[r²SCAN] B12Cs3H12I in R-3m, #166: absolute value of the nuclear quadrupole coupling constant of iodine = 28.7 MHz, maximum iodine nuclear quadrupole resonance (NQR) frequency = 8.62 MHz
[r²SCAN+rVV10] Cl6CsNbRb in P-31c, #163: absolute value of the nuclear quadrupole coupling constant of rubidium = 8.23 MHz, maximum rubidium nuclear quadrupole resonance (NQR) frequency = 4.12 MHz, V_zz at the Nb nucleus = 14.7 ×10²¹ V/m², η_Q(Nb) = 0.07, absolute value of the nuclear quadrupole coupling constant of niobium = 114 MHz, maximum niobium nuclear quadrupole resonance (NQR) frequency = 19.0 MHz
[r²SCAN+rVV10] GeK2RbSe3 in C2/m, #12: absolute value of the nuclear quadrupole coupling constant of germanium = 20.4 MHz, maximum germanium nuclear quadrupole resonance (NQR) frequency = 3.39 MHz
[r²SCAN] Mn2Pt3Zn in P4/mmm: absolute value of the nuclear quadrupole coupling constant of zinc = 6.61 MHz, maximum zinc nuclear quadrupole resonance (NQR) frequency = 1.98 MHz
[r²SCAN+rVV10] C9H10ClN3O in P-1, #2: absolute value of the nuclear quadrupole coupling constant of chlorine = 66.4 MHz, maximum chlorine nuclear quadrupole resonance (NQR) frequency = 33.3 MHz
[r²SCAN] Ag3BaLa2 in P4/mmm, #123: absolute value of the nuclear quadrupole coupling constant of lanthanum = 18.8 MHz, maximum lanthanum nuclear quadrupole resonance (NQR) frequency = 4.04 MHz
[r²SCAN] LuO6Rb3Sb2 in P-3m1, #164: absolute value of the nuclear quadrupole coupling constant of antimony = 397 MHz, maximum antimony nuclear quadrupole resonance (NQR) frequency = 119 MHz, V_zz at the O nucleus = 8.27 ×10²¹ V/m², η_Q(O) = 0.10, absolute value of the nuclear quadrupole coupling constant of oxygen = 5.12 MHz, maximum oxygen nuclear quadrupole resonance (NQR) frequency = 1.53 MHz
[r²SCAN+rVV10] Nb2Te6Ti in C2/m, #12: absolute value of the nuclear quadrupole coupling constant of niobium = 54.5 MHz, maximum niobium nuclear quadrupole resonance (NQR) frequency = 8.97 MHz
[r²SCAN] CuNaO2 in C2/m, #12: absolute value of the nuclear quadrupole coupling constant of copper = 73.6 MHz, maximum copper nuclear quadrupole resonance (NQR) frequency = 37.1 MHz, V_zz at the O nucleus = -11.5 ×10²¹ V/m², η_Q(O) = 0.14, absolute value of the nuclear quadrupole coupling constant of oxygen = 7.14 MHz, maximum oxygen nuclear quadrupole resonance (NQR) frequency = 2.13 MHz
[r²SCAN] MgMn4Ta in F-43m, #216: absolute value of the nuclear quadrupole coupling constant of tantalum = 467 MHz, maximum tantalum nuclear quadrupole resonance (NQR) frequency = 100 MHz, V_zz at the Mn nucleus = -3.33 ×10²¹ V/m², η_Q(Mn) = 0.59, absolute value of the nuclear quadrupole coupling constant of manganese = 26.6 MHz, maximum manganese nuclear quadrupole resonance (NQR) frequency = 7.52 MHz
[r²SCAN+rVV10] Mg(BF4)2 in C2/c: absolute value of the nuclear quadrupole coupling constant of boron = 0.813 MHz, maximum boron nuclear quadrupole resonance (NQR) frequency = 0.407 MHz
[r²SCAN] Ga3Ti2Zn in Cmmm, #65: absolute value of the nuclear quadrupole coupling constant of zinc = 12.1 MHz, maximum zinc nuclear quadrupole resonance (NQR) frequency = 3.58 MHz
[r²SCAN] CaPtCuAl5 in Imm2: absolute value of the nuclear quadrupole coupling constant of copper = 2.02 MHz, maximum copper nuclear quadrupole resonance (NQR) frequency = 1.04 MHz
[r²SCAN] CaPt2Sr2 in P4/mbm, #127: absolute value of the nuclear quadrupole coupling constant of calcium = 2.84 MHz, maximum calcium nuclear quadrupole resonance (NQR) frequency = 0.609 MHz
[r²SCAN+rVV10] C8H8Br2O2 in P2_1/c, #14: absolute value of the nuclear quadrupole coupling constant of bromine = 566 MHz, maximum bromine nuclear quadrupole resonance (NQR) frequency = 284 MHz
[r²SCAN+rVV10] KPdRbS2 in Imm2, #44: absolute value of the nuclear quadrupole coupling constant of potassium = 2.30 MHz, maximum potassium nuclear quadrupole resonance (NQR) frequency = 1.20 MHz, V_zz at the S nucleus = -9.64 ×10²¹ V/m², η_Q(S) = 0.34, absolute value of the nuclear quadrupole coupling constant of sulfur = 16.2 MHz, maximum sulfur nuclear quadrupole resonance (NQR) frequency = 8.24 MHz